- Nd3CuSnS7 (P63), (0001) surface, ending in half a plane of S over Cu, from the bulk band edges: r²SCAN (remark: 4f levels left out) surface ionisation energy 5.26 eV